Task: estimate the r2SCAN with HSE06 band edges result for Al_Ti in pyrochlore thulium titanate (growth conditions most conducive to defect formation) (remark: further charges may be stable).
Answer: charge-state +2 formation energy (E_F at the VB maximum) -0.43 eV, charge-state +1 formation energy (E_F at the VB maximum) 0.53 eV and charge-state -1 formation energy (E_F at the VB maximum) 2.25 eV

Q: What does r2SCAN with HSE06 band edges give for N_i in antiperovskite BiCa3N (growth conditions most conducive to defect formation)?
A: The charge-state +2 formation energy (E_F at the VB maximum) is 2.47 eV, the charge-state +1 formation energy (E_F at the VB maximum) is 1.85 eV, the charge-state 0 formation energy (E_F at the VB maximum) is 2.21 eV and the charge-state -1 formation energy (E_F at the VB maximum) is 2.78 eV.

Task: estimate the r2SCAN with HSE06 band edges result for Au_i in Au2O4Sr (#88) (at the chemical potentials of the host's decomposition phases).
Answer: charge-state +2 formation energy (E_F at the VB maximum) 2.34 eV, charge-state +1 formation energy (E_F at the VB maximum) 2.31 eV and charge-state -1 formation energy (E_F at the VB maximum) 7.71 eV

Q: What does r2SCAN+rVV10 with HSE06 band edges give for F_Te in InSiTe3 (#162) (growth conditions most conducive to defect formation) (remark: further charges may be stable)?
A: The charge-state +1 formation energy (E_F at the VB maximum) is 0.34 eV, the charge-state 0 formation energy (E_F at the VB maximum) is 1.28 eV and the charge-state -1 formation energy (E_F at the VB maximum) is 2.91 eV.

Task: estimate the r2SCAN+rVV10 with HSE06 band edges result for V_Ag in AgBaFTe (#129) (growth conditions most conducive to defect formation).
Answer: charge-state 0 formation energy (E_F at the VB maximum) 0.69 eV and charge-state -1 formation energy (E_F at the VB maximum) 0.77 eV

Task: estimate the r2SCAN with HSE06 band edges result for V_Na in FNa5O16Pr4Si4 (#82) (2a site, fractional coordinates 0, 0, 0, growth limit where the defect forms most readily) (remark: further charges may be stable).
Answer: charge-state 0 formation energy (E_F at the VB maximum) 1.81 eV and charge-state -1 formation energy (E_F at the VB maximum) 3.10 eV

Q: What does r2SCAN with HSE06 band edges give for Pr_Cd in BeCd2O3 (#36) (growth conditions most conducive to defect formation) (remark: further charges may be stable)?
A: The charge-state +1 formation energy (E_F at the VB maximum) is -1.86 eV.

Q: What does r2SCAN with HSE06 band edges give for Al_Mg in Mg2N2Zn (#139) (at the chemical potentials of the host's decomposition phases) (remark: further charges may be stable)?
A: The charge-state +1 formation energy (E_F at the VB maximum) is -0.08 eV and the charge-state 0 formation energy (E_F at the VB maximum) is 1.21 eV.

Q: What does r2SCAN with HSE06 band edges give for Si_i in HfO2 (hafnium oxide) (#29) (growth conditions most conducive to defect formation)?
A: The charge-state +4 formation energy (E_F at the VB maximum) is -9.67 eV, the charge-state +3 formation energy (E_F at the VB maximum) is -5.10 eV, the charge-state 0 formation energy (E_F at the VB maximum) is 6.75 eV, the charge-state -1 formation energy (E_F at the VB maximum) is 11.92 eV and the charge-state -2 formation energy (E_F at the VB maximum) is 16.38 eV.

Q: What does r2SCAN with HSE06 band edges give for V_Y in gamma-yttrium disilicate (#14) (growth conditions most conducive to defect formation)?
A: The charge-state +1 formation energy (E_F at the VB maximum) is 5.71 eV, the charge-state 0 formation energy (E_F at the VB maximum) is 7.01 eV, the charge-state -2 formation energy (E_F at the VB maximum) is 9.67 eV and the charge-state -3 formation energy (E_F at the VB maximum) is 12.51 eV.

Task: estimate the r2SCAN with HSE06 band edges result for P_Si in BeCu2S4Si (#121) (growth conditions most conducive to defect formation).
Answer: charge-state +1 formation energy (E_F at the VB maximum) 1.60 eV, charge-state 0 formation energy (E_F at the VB maximum) 2.79 eV, charge-state -1 formation energy (E_F at the VB maximum) 4.23 eV, charge-state -2 formation energy (E_F at the VB maximum) 6.82 eV and charge-state -3 formation energy (E_F at the VB maximum) 9.53 eV

Q: What does r2SCAN with HSE06 band edges give for Sn on Bi's site in Bi7Ta3O18 (P1) (site 1a at 0.9 0.7 0.41, in the growth that favours it most)?
A: The charge-state +1 formation energy (E_F at the VB maximum) is 0.05 eV, the charge-state 0 formation energy (E_F at the VB maximum) is 2.03 eV and the charge-state -1 formation energy (E_F at the VB maximum) is 3.38 eV.

Task: estimate the r2SCAN with HSE06 band edges result for N_Zn in wurtzite-derived N4WZn3 (Wyckoff site 4b, x = 0.25, y = 0.33, z = 0.5, at equilibrium with the host's decomposition phases).
Answer: charge-state -3 formation energy (E_F at the VB maximum) 13.52 eV

Q: What does r2SCAN+rVV10 with HSE06 band edges give for interstitial H in CdZnTe2 (P3m1) (in the growth that favours it most)?
A: The charge-state +1 formation energy (E_F at the VB maximum) is 1.24 eV, the charge-state 0 formation energy (E_F at the VB maximum) is 2.39 eV and the charge-state -1 formation energy (E_F at the VB maximum) is 2.98 eV.

Q: What does r2SCAN+rVV10 with HSE06 band edges give for Sb_Sn in Li2Se3Sn (#9) (growth conditions most conducive to defect formation)?
A: The charge-state +1 formation energy (E_F at the VB maximum) is -0.37 eV, the charge-state 0 formation energy (E_F at the VB maximum) is 0.69 eV and the charge-state -1 formation energy (E_F at the VB maximum) is 2.26 eV.

Q: What does r2SCAN with HSE06 band edges give for a vanadium-for-Mg substitution in Mg2N3Nb (#15) (growth conditions most conducive to defect formation) (remark: further charges may be stable)?
A: The charge-state +3 formation energy (E_F at the VB maximum) is -3.01 eV, the charge-state +2 formation energy (E_F at the VB maximum) is -2.11 eV, the charge-state +1 formation energy (E_F at the VB maximum) is -0.79 eV, the charge-state 0 formation energy (E_F at the VB maximum) is 1.39 eV and the charge-state -1 formation energy (E_F at the VB maximum) is 3.54 eV.

Task: estimate the r2SCAN with HSE06 band edges result for Al_Mg in MgO10P2Ti2 (#14) (growth conditions most conducive to defect formation) (remark: further charges may be stable).
Answer: charge-state +1 formation energy (E_F at the VB maximum) -3.47 eV and charge-state 0 formation energy (E_F at the VB maximum) 0.39 eV

Task: estimate the r2SCAN with HSE06 band edges result for Li_Sr in calcium ferrite-type strontium indate (growth conditions most conducive to defect formation).
Answer: charge-state +1 formation energy (E_F at the VB maximum) 0.73 eV and charge-state -1 formation energy (E_F at the VB maximum) 2.64 eV